At the r2SCAN+rVV10 level, a calcium (100)/magnesium oxide (100) junction (remark: this method failed a lab check: work of separation) shows a W_sep of 0.335 J m-2. According to r2SCAN+rVV10, P4/nmm PrOBr(001) on P3121 BaZnO2(01-12) has a W_sep of 0.87 J m-2, a shortest distance across the interface of 2.39 angstrom and an interface dipole potential of 1.48 eV. At the r2SCAN+rVV10 level, C2/m NbSb2(10-1) on P63/mmc Ti2AlC(0001) shows a W_sep of 2.82 J m-2, a shortest distance across the interface of 2.56 angstrom and a contact potential difference Φ(NbSb2) − Φ(Ti2AlC) of 0.05 eV. According to r2SCAN+rVV10, a HgCdTe2 (100) [zincblende (110)]/zinc tin phosphide (110) junction has a W_sep of 0.66 J m-2, a shortest distance across the interface of 2.48 angstrom and an interface dipole potential of -0.37 eV. According to r2SCAN+rVV10, a potassium chloride (100)/NaInS2 (10-14) junction has a W_sep of 0.232 J m-2, a shortest distance across the interface of 2.85 angstrom and an interface dipole potential of -0.638 eV. According to r2SCAN+rVV10, the TiAl-ended Ti3AlN (111)–silver (001) interface has a W_sep of 2.86 J m-2, a W_adh (upper limit 2 × metal surface energy) of 2.59 J m-2, an equilibrium wetting angle θ_eq of 0 deg and an equilibrium interface separation d_eq of 2.18 angstrom. According to r2SCAN+rVV10, a molybdenum disilicide (101)/selenium (10-10) junction (remark: this method failed a lab check: work of separation) has a W_sep of 1.73 J m-2. According to r2SCAN+rVV10, P63/mmc Ti(0001) on Cmcm MgTi2O5(001) (remark: this method failed a lab check: work of separation) has a W_sep of 3.42 J m-2. At the r2SCAN+rVV10 level, Pbcn W2C(010) on Pnma BaSi2O5(100) (remark: this method failed a lab check: work of separation) shows a W_sep of 0.669 J m-2. According to r2SCAN+rVV10, P-3m1 SrMg2Sb2(0001) on Imm2 SrSi6N8(010) has a W_sep of 1.20 J m-2, a shortest distance across the interface of 2.03 angstrom and an interface dipole potential of -1.41 eV. At the r2SCAN+rVV10 level, I-4 Ti3Ge(110) on P63/mmc Be(10-10) shows a W_sep of 3.64 J m-2, a shortest distance across the interface of 2.34 angstrom and a contact potential difference Φ(Ti3Ge) − Φ(Be) of -0.83 eV. According to r2SCAN+rVV10, an arsenic (0001)/Fe3Al2Si4 (010) junction has a W_sep of 1.96 J m-2, a shortest distance across the interface of 2.30 angstrom and a contact potential difference Φ(As) − Φ(Fe3Al2Si4) of 0.38 eV. According to r2SCAN+rVV10, a RbNdO2 (10-14)/copper gallium sulfide (110) junction has a W_sep of 0.818 J m-2, a shortest distance across the interface of 1.82 angstrom and an interface dipole potential of -2.43 eV. At the r2SCAN+rVV10 level, a praseodymium scandate (001)/thallium fluoride (001) junction shows a W_sep of 1.32 J m-2, a shortest distance across the interface of 2.11 angstrom and an interface dipole potential of 0.27 eV. At the r2SCAN+rVV10 level, a dihafnium sulfide (10-10)/calcium (111) junction shows a W_sep of 1.68 J m-2, a shortest distance across the interface of 2.75 angstrom and a contact potential difference Φ(Hf2S) − Φ(Ca) of 1.09 eV. According to r2SCAN+rVV10, a bismuth stannate (110)/zinc telluride (110) junction has a W_sep of 0.45 J m-2, a shortest distance across the interface of 1.96 angstrom and an interface dipole potential of -0.27 eV. According to r2SCAN+rVV10, an YGa2 (10-11)/magnesium aluminate (110) junction (remark: this method failed a lab check: work of separation) has a W_sep of 1.42 J m-2. At the r2SCAN+rVV10 level, a chromium (100)/LaPd3 (100) junction shows a W_sep of 4.10 J m-2, a shortest distance across the interface of 2.67 angstrom and a contact potential difference Φ(Cr) − Φ(LaPd3) of -1.03 eV. At the r2SCAN+rVV10 level, the Sn-ended titanium tin carbide (0001)–copper (111) interface shows a W_sep of 2.49 J m-2, a W_adh (upper limit 2 × metal surface energy) of 2.49 J m-2, an equilibrium wetting angle θ_eq of 70 deg and an equilibrium interface separation d_eq of 2.32 angstrom. At the r2SCAN+rVV10 level, a cubic cadmium sulfide (110)/tetragonal lead titanate (100) junction shows a W_sep of 0.75 J m-2, a shortest distance across the interface of 2.33 angstrom and an interface dipole potential of 1.20 eV. At the r2SCAN+rVV10 level, Fm-3m LiF(100) on P4/nmm SrHCl(001) shows a W_sep of 0.223 J m-2, a shortest distance across the interface of 2.73 angstrom and an interface dipole potential of -0.0322 eV. At the r2SCAN+rVV10 level, a Co2MnGe (110)/InGaP2 (100) [zincblende (110)] junction (remark: this method failed a lab check: work of separation) shows a W_sep of 2.42 J m-2. At the r2SCAN+rVV10 level, Cc Cu2GeS3(010) on F-43m InP(110) shows a W_sep of 0.72 J m-2, a shortest distance across the interface of 2.16 angstrom and an interface dipole potential of 0.81 eV. According to r2SCAN+rVV10, Fm-3m PbS(100) on I4/m Ba2CaWO6(110) has a W_sep of 1.06 J m-2, a shortest distance across the interface of 2.33 angstrom and an interface dipole potential of 2.11 eV. According to r2SCAN+rVV10, R-3m HgIn(01-12) on Pm-3m NdB6(111) has a W_sep of 0.942 J m-2, a shortest distance across the interface of 2.42 angstrom and a contact potential difference Φ(HgIn) − Φ(NdB6) of -0.0403 eV. According to r2SCAN+rVV10, P-3m1 SiTe2(10-10) on P4mm PbTiO3(100) (remark: this method failed a lab check: work of separation) has a W_sep of 0.33 J m-2. At the r2SCAN+rVV10 level, a lanthanum monosulfide (100)/La3TaO7 (001) junction (remark: this method failed a lab check: work of separation) shows a W_sep of 0.984 J m-2. According to r2SCAN+rVV10, a beryllium oxide (11-20)/gallium antimonide (110) junction has a W_sep of 0.21 J m-2, a shortest distance across the interface of 3.10 angstrom and an interface dipole potential of 0.03 eV. According to r2SCAN+rVV10, a tetragonal germanium dioxide (100)/orthorhombic perovskite barium titanate (100) junction has a W_sep of 1.08 J m-2, a shortest distance across the interface of 1.81 angstrom and an interface dipole potential of 1.21 eV. At the r2SCAN+rVV10 level, a tungsten diselenide (0001)/Sm2O2Te (101) junction shows a W_sep of 0.46 J m-2, a shortest distance across the interface of 3.13 angstrom and an interface dipole potential of 1.13 eV. At the r2SCAN+rVV10 level, I4/mmm Ba2ZrO4(110) on P42/mnm MgF2(110), fit 3 shows a W_sep of 1.15 J m-2, a shortest distance across the interface of 1.94 angstrom and an interface dipole potential of -0.586 eV. At the r2SCAN+rVV10 level, a NaErS2 (0001)/lead iodide (0001) [4H polytype] junction shows a W_sep of 0.23 J m-2 and a shortest distance across the interface of 3.31 angstrom.